Computed values

1. Au4In3Ge (gold indium germanide) (Pmm2): r²SCAN field gradient Vzz (Ge) 3.24 ×10²¹ V/m², field gradient's asymmetry (Ge) 0.20, quadrupole coupling size (Ge) 15.3 MHz, highest NQR line (Ge) 2.55 MHz
2. EuOs4B4 (P42/n): r²SCAN volume 13 Å³/atom
3. rubidium hexafluorostannate(IV) (P-3m1): r²SCAN field gradient Vzz (Rb) -0.70 ×10²¹ V/m², field gradient's asymmetry (Rb) 0.00, quadrupole coupling size (Rb) 2.27 MHz, highest NQR line (Rb) 1.14 MHz, field gradient Vzz (Sn) 3.33 ×10²¹ V/m², field gradient's asymmetry (Sn) 0.00
4. NiAuO2 (nickel gold oxide) (P6_3/mmc): r2SCAN+U elastic constant (C11) 197 GPa, elastic constant (C12) 126 GPa, elastic constant (C13) 122 GPa, elastic constant (C33) 510 GPa, elastic constant (C44) 36.4 GPa
5. InAlTe3 (Cc): HSE06 complexity factor of the electrons in HSE06 2.3, electron mass in HSE06, in the lightest direction 0.21 mₑ, electron mass in HSE06, in the heaviest direction 0.46 mₑ, least vertical distance from the electrons' band to the next, near its edge, in HSE06 0.18 eV, assured complexity factor of the electrons in HSE06 2.3, assured density-of-states mass of the electrons in HSE06 0.54 mₑ
6. ScNi4Ge2 (P42/mnm): r²SCAN field gradient Vzz (Sc) -0.84 ×10²¹ V/m², field gradient's asymmetry (Sc) 0.53, quadrupole coupling size (Sc) 4.46 MHz, highest NQR line (Sc) 0.927 MHz, field gradient Vzz (Ni) -1.03 ×10²¹ V/m², field gradient's asymmetry (Ni) 0.68
7. beta-cadmium monouranate, spin polarisation off: r²SCAN shear modulus 44.4 GPa, Young's modulus 120 GPa
8. NbVGaC (niobium vanadium gallium carbide) (P-3m1): r²SCAN electrons per atom (filled shells, Nb 4d) 4.1, band centre from the Fermi level (filled shells, Nb 4d) -3.40 eV, electrons per atom (filled shells, V 3d) 3.9, band centre from the Fermi level (filled shells, V 3d) -2.54 eV, electrons per atom (filled shells, Ga 4s) 1.1, band centre from the Fermi level (filled shells, Ga 4s) -6.48 eV
9. layered lithium niobite: r²SCAN shear modulus 111 GPa, Young's modulus 273 GPa, Poisson ratio 0.23, density 5.75 g/cm³, hydrostatic bulk modulus 158 GPa, universal anisotropy index 1.3
10. amorphous SiO2/largely crystalline HfO2 stack with an Nb–Ta oxide layer, 50% Nb and 50% Ta: r²SCAN (remark: a learned potential made the glass) threshold shift -0.201 V, added thickness 3.361 Å, energy per cation from its crystalline oxide 0.111 eV
11. CaPuI6 (calcium plutonium iodide) (R-3): r2SCAN+rVV10 shifted to the HSE06 gap calculated onset above band gap 0.01 eV, onset of direct absorption at 10 per μm 1.38 eV, direct absorption at 589 nm 10 per μm, efficiency of an ideal solar cell 0.5 μm thick by direct absorption 32.7 %
12. Ca3Ni (Cmcm): r2SCAN+rVV10 formation energy 0.0 eV/atom